La$_{2}$Ti$_{2}$O$_{5}$S$_{2}$ (I4/mmm), holes by HSE06 + spin-orbit coupling → highest power factor over relaxation time (300 K) 4.5 ×10¹⁰ W/(m K² s), highest power factor over relaxation time (600 K) 16 ×10¹⁰ W/(m K² s), highest power factor over relaxation time (900 K) 35 ×10¹⁰ W/(m K² s)
scheelite CaWO$_{4}$, +2.25% shear strain between [001] and [110] by LDA → calculated smallest direct gap 4.064 eV
Mn-Co-Pb compound Mn$_{3}$Co$_{4}$Pb (P4/mmm) by SOGGA → net moment 1.63 μB per atom
YPbSnGe (Cmcm), (010) surface by the study of adsorption in HSE06+D4 (starting from r2SCAN's structures) → adsorption energy of O by HSE06+D4 1.35 eV, adsorption energy of N2 by HSE06+D4 -0.05 eV, adsorption energy of O less that of N2 by HSE06+D4 1.40 eV
strontium lead selenide SrPb$_{4}$Se$_{5}$ (Immm), on the lattice of SrSn4Se5 by r²SCAN → calculated smallest direct gap 1.108 eV
thallium barium thorium bromide Tl$_{2}$BaThBr$_{8}$ (Pmmm) by r2SCAN+rVV10 → energy of formation -1.73 eV per atom
calcium hafnium nitride CaHf$_{2}$N$_{3}$ (P6$_{3}$/mmc) by r²SCAN → permittivity at 633 nm (ε1) -0.95, permittivity at 633 nm (ε2) 4.2
Ge/Zn$_{0.8125}$Cd$_{0.0625}$Mg$_{0.125}$Se heterojunction (substrate: Ge(110)) by HSE06 + spin-orbit coupling (remark: this method failed a lab check: barrier for electrons) → electron barrier from the first layer into the second 0.029 eV
Sr4AsI5 (C2/m) by r2SCAN+rVV10 → energy of formation -1.86 eV per atom
K$_{3}$SbSe$_{4}$ (R3c), holes by HSE06 + spin-orbit coupling → highest power factor over relaxation time (300 K) 8.6 ×10¹⁰ W/(m K² s), highest power factor over relaxation time (600 K) 19 ×10¹⁰ W/(m K² s), highest power factor over relaxation time (900 K) 24 ×10¹⁰ W/(m K² s)
CaIn2Bi2 (I4/mmm) by r2SCAN+rVV10 → width of hyperbolic range 0.00 eV, mean interband ε2 from 800 to 2500 nm 27
Ag-Zn compound AgZn (Cmcm) by r²SCAN → states at the Fermi level per eV per atom of its element (Ag 4d) 0.038, states at the Fermi level per eV per atom of its element (Zn 3d) 0.004
Mg4Au5Ge (P4/mmm) by r²SCAN → electrons per atom (filled shells, Au 5d) 9.8, band centre from the Fermi level (filled shells, Au 5d) -5.07 eV, electrons per atom (filled shells, Ge 4s) 1.8, band centre from the Fermi level (filled shells, Ge 4s) -7.94 eV, electrons per atom (filled shells, Ge 4p) 2.9, band centre from the Fermi level (filled shells, Ge 4p) -3.99 eV
vanadium ruthenium silicide V$_{2}$RuSi (Ama2), spin-orbit: if heavy by r2SCAN with the coupling to phonons → Sommerfeld coefficient γ in r2SCAN, with any correction for spin-orbit coupling 7.01 mJ/(mol K²)
KAuZrTe3 (P21/m) by r2SCAN+rVV10 → field gradient Vzz (K) 0.66 ×10²¹ V/m², field gradient's asymmetry (K) 0.62, quadrupole coupling size (K) 0.968 MHz, highest NQR line (K) 0.514 MHz, field gradient Vzz (Zr) -4.65 ×10²¹ V/m², field gradient's asymmetry (Zr) 0.19
bismuth manganese platinum oxide BiMn$_{2}$PtO$_{8}$ (Cmmm) by r2SCAN+U (remark: metallic, and in good metals electrons carry most of the heat) → bulk over shear modulus 2.43, longitudinal sound speed 6.30 km/s, transverse sound speed 3.25 km/s, mean sound speed 3.63 km/s, Debye temperature 486 K, minimum lattice thermal conductivity 1.4 W/(m K)